Calculated properties

With WC, we obtain for In3Ga2AlP6 in C222, No. 21 a unit cell volume (Z = 2) of 553.5 Å³.
With GGA-PBEsol, we obtain for K2TlTaSe4 in I-42m, No. 121 a unit cell volume of 492.0 Å³ and a number of atoms in the cell of 16.
With r²SCAN, we obtain for CuMg2(AsO4)2 in P-1, No. 2 a unit cell volume (Z = 1) of 155.3 Å³ and a volume per atom of 11.95 Å³.
With vdW-DF-cx, we obtain for TiNbN2 in P4/mmm, No. 123 a unit cell volume (Z = 1) of 40.71 Å³.
With r2SCAN+rVV10, we obtain for Ag8Cu8Zn8Sn7TcSe32 in C2, No. 5 a unit cell volume of 3080 Å³ and a number of formula units Z of 2.
With r²SCAN, we obtain for ZrNbNi6 in Pmm2, No. 25 a unit cell volume of 99.60 Å³ and a number of formula units Z of 1.
Calculations on Ru2GeP in P21/c with r²SCAN yield a unit cell volume of 224.2 Å³ and a number of atoms in the cell of 16.
With r²SCAN, we obtain for Mn2FeRh3 in P4/mmm, No. 123 a unit cell volume (6 atoms) of 82.80 Å³.
Calculations on Ta2MoHg in Fm-3m with GGA-PBE yield a unit cell volume (16 atoms) of 288.9 Å³.
Calculations on Ca4Rh4SnSi2GeN4 in Pm, No. 6 with GGA-PBEsol yield a unit cell volume of 262.0 Å³ and a number of formula units Z of 1.
With GGA-PBEsol, we obtain for Zn7Se6Te in R3m, No. 160 a unit cell volume (hexagonal axes, Z = 3) of 973.6 Å³ and a volume per atom of 23.18 Å³.
With r²SCAN, we obtain for MgCdO2 in Pna2_1, No. 33 a unit cell volume of 221.6 Å³ and a number of formula units Z of 4.
Calculations on ordered Sn0.25Si0.75 in R3m, No. 160 with WC yield a unit cell volume (hexagonal axes, 12 atoms) of 279.8 Å³.
With LDA, we obtain for Ti2MoAl5 in I4/mmm, No. 139 a unit cell volume of 238.0 Å³, a number of formula units Z of 2 and a volume per atom of 14.88 Å³.
With SOGGA11, we obtain for CdZrZn in P4/nmm a unit cell volume (6 atoms) of 124.6 Å³ and a volume per atom of 20.76 Å³.
Calculations on CsKAgSbCl6 in P4/nmm, No. 129 with GGA-PBEsol yield a unit cell volume (20 atoms) of 580.9 Å³.